{"compound": "monoclinic ordered Cs0.5Na0.5GeH3", "space_group": "Pm", "method": "DFT-r2SCAN", "unit-cell volume (10 atoms) [Å³]": 200.0, "volume per atom [Å³]": 20.00}
{"compound": "orthorhombic ZnS (zinc sulfide)", "space_group": "Cmcm", "method": "vdW-DF-C09", "unit-cell volume [Å³]": 143.1, "number of atoms in the cell": 8}